{"compound": "Pb5H2Cl12", "space_group": "P-1", "method": "r2SCAN+rVV10", "Bader volume averaged over Pb sites [Å^3]": 24.1, "Bader volume averaged over H sites [Å^3]": 3.2, "Bader volume averaged over Cl sites [Å^3]": 30.6}
{"compound": "AlCrSnO6", "space_group": "P42nm", "system": "at 600 K", "method": "r2SCAN+U", "phonon frequency below which 50% of the heat is carried for a grain size of 100 nm [1/cm]": 108, "phonon frequency below which 90% of the heat is carried for a grain size of 100 nm [1/cm]": 315}